Within r²SCAN, a self-trapped hole in SrMgSbF (P4/nmm) (remark: no self-trapped carrier was found) is found to have a polaron binding energy of 0.00 eV.